DFT results

## inverse spinel Zn2SnO4 (Imma), interstitial O
r²SCAN with HSE06 band edges results
transition level above valence band (+1/0): 1.11 eV
transition level below conduction band (+1/0): 1.70 eV

## tetragonal CuThPO (P4/nmm)
r2SCAN results
elastic constant (C11): 286 GPa
elastic constant (C12): 74.6 GPa
elastic constant (C13): 101 GPa
elastic constant (C33): 196 GPa
elastic constant (C44): 85.8 GPa
elastic constant (C66): 76.2 GPa

## LaAg2Bi2 (Cmcm)
r2SCAN results
formation energy: -0.5 eV/atom

## cubic Hf2Gd2O7 (Fd-3m)
HSE06 results
theoretical band gap: 5.0 eV

## trigonal Cr4CoTe8 (P-3m1)
r2SCAN results
electrons per atom (filled shells, Co 3d): 7.9
band centre from the Fermi level (filled shells, Co 3d): -1.55 eV
electrons per atom (filled shells, Cr 3d): 4.9
band centre from the Fermi level (filled shells, Cr 3d): -2.17 eV
electrons per atom (filled shells, Te 5s): 1.8
band centre from the Fermi level (filled shells, Te 5s): -11.26 eV

## tetragonal Pt12PdMn3 (P4/mmm)
r2SCAN results
theoretical band gap with spin-orbit coupling: 0.00 eV

## C30H18CuN2O8Re2S10 (P-1)
r²SCAN+rVV10 results
mean Bader basin volume (N): 12.6 Å³
mean Bader basin volume (H): 5.8 Å³
mean Bader basin volume (Cu): 14.6 Å³
mean Bader basin volume (Re): 11.7 Å³
mean Bader basin volume (C): 10.6 Å³
mean Bader basin volume (O): 17.9 Å³

## tetragonal Al2AuAgTe4 (I-4)
r²SCAN+rVV10 results
elastic constant (C11): 71.2 GPa
elastic constant (C12): 45.8 GPa
elastic constant (C13): 46.9 GPa
elastic constant (C33): 67.6 GPa
elastic constant (C44): 24.8 GPa
elastic constant (C66): 26.4 GPa